Calculated properties

When titanium replacing hafnium next to carbon replacing oxygen in m-hafnium oxide is calculated with r2SCAN, the lowest energy found at a separation of 3.84 Å relative to the nearest-neighbor pair (charge state -2) is 0.57 eV, the lowest energy found at a separation of 4.02 Å relative to the nearest-neighbor pair (charge state -2) is 0.68 eV, the lowest energy found at a separation of 4.24 Å relative to the nearest-neighbor pair (charge state -2) is 0.63 eV, the lowest energy found at a separation of 4.36 Å relative to the nearest-neighbor pair (charge state -2) is 0.67 eV, the lowest energy found at a separation of 4.45 Å relative to the nearest-neighbor pair (charge state -2) is 0.62 eV and the lowest energy found at a separation of 4.49 Å relative to the nearest-neighbor pair (charge state -2) is 0.44 eV.
When Au2Lu in I4/mmm, tetragonal is calculated with r2SCAN, the dω/dP of the highest-frequency phonon is 2.4 cm-1/GPa, the mode Grüneisen parameter of the highest-frequency phonon is 2.20, the lowest Grüneisen parameter among modes from 50 cm-1 upward is 1.9 and the bulk modulus B is 119 GPa.
We ran r2SCAN+U on VSb3P6O24 in P1, triclinic and found that its θCW is -0.35 K.
We ran LDA on tin sesquiselenide (Sn2Se3) in R-3m, rhombohedral (at the lattice parameters of Sn2Te3) (remark: doubtful) and found that its mean density of states in a window of roughly ±0.2 eV centred on EF is 0.304 states/eV per atom.
When CsNiRuBr6 in P312 is calculated with r2SCAN+U+rVV10, the number of electrons in occupied 5p states per Cs atom is 6.0, the centre of gravity of the occupied Cs 5p states with respect to the top of the valence band is -8.10 eV, the number of electrons in occupied 3d states per Ni atom is 8.3, the centre of gravity of the occupied Ni 3d states with respect to the top of the valence band is -4.20 eV, the number of electrons in occupied 4d states per Ru atom is 6.8 and the centre of gravity of the occupied Ru 4d states with respect to the top of the valence band is -2.10 eV.
When thiourea (CH4N2S) phase VI in Pnma, orthorhombic (under 2 GPa pressure) is calculated with r2SCAN+D3(BJ), the length of lattice vector a is 6.760 angstrom, the lattice parameter b is 24.35 angstrom, the lattice parameter c is 5.433 angstrom, the density is 1.696 g/cc, the nearest-neighbor distance averaged over all atoms is 1.140 angstrom and the distance from sulfur to the closest atom in its first coordination shell is 1.704 angstrom.
When the cubic Rb2PtCl6(100)/rhombohedral Al2O3(01-12) interface is calculated with r2SCAN+rVV10, the separation work is 0.292 J/m^2, the d_min (film–substrate) is 2.72 angstrom and the interface dipole Δ is -0.965 eV.
When a rubidium-on-lanthanum antisite in rubidium lanthanum tungstate (RbLaW2O8) in C2/m, monoclinic is calculated with r2SCAN with HSE06 band edges (remark: further charges may be stable), the FWHM at 300 K of the luminescence from electron capture by a centre of charge -1 is 0.73 eV.